hexagonal Ti2Co3Si (P63/mmc); r²SCAN + SOC; orbital moments (spins along c, Ti) -0.001 μB
tetragonal Fe3Co4Ge (P4/mmm); r²SCAN + SOC; orbital moments (spins along c, Co) 0.051 μB; orbital moments (spins along a, Co) 0.051 μB
tetragonal PdCrSnO6 (P42nm); r²SCAN + SOC; orbital moments (spins along c, Cr) -0.032 μB; orbital moments (spins along a, Cr) -0.029 μB
Cr2MnSi6 (C222); r²SCAN + SOC; orbital moments (spins along c, Cr) -0.003 μB
cubic MnAuZn2 (F-43m); r²SCAN + SOC; orbital moments (spins along a, Mn) 0.003 μB; orbital moments (spins along a, Au) 0.024 μB
TiNbMnRh (P4mm); r²SCAN + SOC; orbital moments (spins along c, Ti) -0.005 μB; orbital moments (spins along a, Ti) -0.006 μB
Sc2FePdC (P4/mmm); r²SCAN + SOC; orbital moments (spins along c, Pd) 0.010 μB; orbital moments (spins along a, Pd) 0.007 μB
cubic Mn2Co6C (Fm-3m); r²SCAN + SOC; orbital moments (spins along a, Mn) 0.007 μB; orbital moments (spins along a, Co) 0.069 μB